Computed values

formula; symmetry; system; method; remark; result
BaCuO2(O2); P-1, no. 2; -; DFT (r2SCAN); -; "Cu quadrupolar coupling constant C_Q (absolute value) 51.5 MHz; highest-frequency Cu NQR line 28.5 MHz"
C18H12FNO3; P-1, no. 2; -; r2SCAN+rVV10; -; "shortest C–H bond length 1.08 Å; shortest C–O bond length 1.22 Å; distance between nearest carbon atoms 1.36 Å; shortest C–F bond length 1.36 Å; shortest C–N bond length 1.41 Å"
Pd2CuIn3; P4/mmm, no. 123; -; DFT (r2SCAN); -; density of states at the Fermi energy 0.31 per eV per atom
ScSe5; Cmcm; sheet, 2 layers; rVV10; doubtful; energy of cleavage 0.34 J/m2
SrAl2C2; P-3m1, no. 164; -; PET-OMat-S (machine-learned potential); -; "second-order elastic constant C44 91.37 GPa; Poisson's ratio (Voigt–Reuss–Hill average) 0.158; longitudinal sound speed in the polycrystalline material 7.788 km s⁻¹; polycrystalline shear wave velocity 4.965 km s⁻¹; Debye temperature Θ_D from the average sound velocity 668.4 K"
Ru6ZnP4; P-6m2; -; DFT (r2SCAN); -; "unscreened Drude plasma frequency ħω_p 2.98 eV; minimum Drude plasma frequency over polarization directions 2.43 eV; energy of the lowest plasmon mode 22.53 eV; solar absorptance of an opaque sample 45 %; T_vis of a 10 nm film 20 %; spectral width of the indefinite-permittivity range 0.00 eV"
Zr10NiSnSb4; C2, no. 5; Ni_Zr^0 (6-fold site), relative to the pure elements, supercell of 32 atoms; hybrid DFT (HSE06); doubtful: it includes the strain energy of another functional's geometry; defect formation energy 1.46 eV
Y2SnSe; I41/amd, no. 141; -; r2SCAN+rVV10; -; "Y 4d orbital occupancy per atom 2.0; band center ε_4d − E_F of occupied Y states -2.57 eV; Sn 5s orbital occupancy per atom 1.4; band center ε_5s − E_F of occupied Sn states -7.18 eV; Sn 5p orbital occupancy per atom 3.2; band center ε_5p − E_F of occupied Sn states -1.49 eV"
LaZnAl; Imm2, no. 44; -; SevenNet-0 (machine-learned potential); -; lowest zone-centre optic mode frequency (negative when imaginary) 39.72 cm-1
Sr2ZrSnO6; C2/m, no. 12; -; SevenNet-0 (machine-learned potential); -; formation enthalpy -2.78 eV/atom
NpGa3; P4/mmm; +2.25% uniaxial strain along [110], other dimensions held; DFT (PBEsol); not the ground state; net magnetization 0.00 Bohr magnetons per atom
melt-quenched amorphous La20Al20O60; -; As_Al; hybrid DFT (HSE06); "this method missed its lab check; a learned potential made the glass"; "standard deviation of the vertical +1 → +2 trap level above the valence band edge, taken over sites 0.20 eV; standard deviation of the vertical +1 → 0 trap level above the valence band edge, taken over sites 0.21 eV; standard deviation of the vertical -1 → 0 trap level above the valence band edge, taken over sites 0.66 eV"
Ba2Rh3; P-3m1, no. 164; -; r2SCAN+rVV10; -; density of states at the Fermi energy 1.53 per eV per atom
SrCa3Ge2; Pmc21, no. 26; -; HSE06 with spin–orbit coupling; -; "Seebeck coefficient S of the undoped material at 600 K -249 μV/K; Seebeck coefficient S of the undoped material at 900 K -226 μV/K"
CsSiTe3; P-1; -; PET-OMat-S+D3(BJ) (machine-learned potential); -; lowest zone-centre optic mode frequency (negative when imaginary) 36.29 cm-1
Ca2Au4Ga3Ge; P-4m2, no. 115; -; DFT (r2SCAN); -; "mean Bader basin volume V_Bader of Ca 14.6 Å^3; mean Bader basin volume V_Bader of Au 26.5 Å^3; mean Bader basin volume V_Bader of Ga 16.4 Å^3; mean Bader basin volume V_Bader of Ge 19.3 Å^3"
ZrNiBi; F-43m; (110) surface, ending in ZrNiBi over ZrNiBi; DFT (r2SCAN); -; surface formation energy 0.87 J/m2
Bi2Te3-type indium sesquitelluride; -; (10-11) facet, terminated by Te over In and Te; r2SCAN+rVV10; -; directionally averaged tensile surface stress -0.2 N/m
PtCrTiO6; P42nm; -; DFT (r2SCAN); -; bulk modulus 248 GPa
Hf2Pd9Bi; P4/mmm, no. 123; Hf_Pd^0 (site 2 of 4), relative to the pure elements, supercell of 24 atoms; DFT (PBEsol); -; defect formation energy 2.28 eV
VNi2Ru; I-4m2, no. 119; -; DFT (r2SCAN); -; "distance between nearest nickel atoms 2.55 Å; shortest V–Ni bond length 2.55 Å; shortest V–Ru bond length 2.55 Å"
NbCu2; Fd-3m, no. 227; -; r2SCAN-L; doubtful: the cell isn't fully relaxed; "N(E) within ~0.2 eV of E_F 0.865 states/eV per atom; spin polarisation of the electronic states near the Fermi level -11.26 %; maximum local spin moment 0.746 Bohr magnetons"
Ca6GaSb2; P-62m, no. 189; -; r2SCAN+rVV10; -; volume 30.5 Å^3/atom
GdYCu4; Imm2, no. 44; -; DFT (r2SCAN); -; formation enthalpy -0.22 eV/atom